Simulation summary

Crystal, Symmetry, Method, Result
ZrCoZn5, P4/mmm, PBEsol, unit cell volume (Z = 1) 107.2 Å³
MoTi4C5, I4/m, PET-OMAD-S (machine-learned potential), unit cell volume (Z = 2) 197.8 Å³; volume per atom 9.890 Å³